Calculated properties

Compound  Space group  Functional  Remark  Total spin moment [μB per formula unit]
YReFe2Si2  Cmmm  LDA  another spin order may be lower  2.6
rhombohedral FeNbO3  R-3, #148  r²SCAN  another spin order may be lower  3.0
FeSi-type manganese monosilicide  -  PBEsol  -  0.92
orthorhombic SRO  Cmmm, #65  r²SCAN  -  0.00
orthorhombic Pd3S  Cmcm, #63  r²SCAN  -  0.00
HgBi2  P-3m1  r²SCAN+rVV10  -  0.00
double perovskite Sr2MgTeO6  I4/m, #87  PBE0  -  0.00
rhombohedral Ba3FeNiO6  R-3c, #167  r²SCAN  another spin order may be lower  4.00
VAl  P4/mmm  r²SCAN  -  0.00
triclinic NbMoO4  P-1, #2  r²SCAN  -  0.00
MgMnS2  P-6m2  r²SCAN+rVV10  -  0.00
orthorhombic NbTcB2  Amm2, #38  r²SCAN  -  0.00
orthorhombic Hf3Zr2MnGaSb2  Amm2, #38  PBEsol+SOC  another spin order may be lower  3.23
monoclinic HgAu2GeTe3S  Cm, #8  r²SCAN+rVV10  -  0.00
triclinic La17YSc6O36  P1, #1  HSE06  -  0.00
tetragonal HgZnS2  I-42d, #122  r²SCAN+rVV10  -  0.00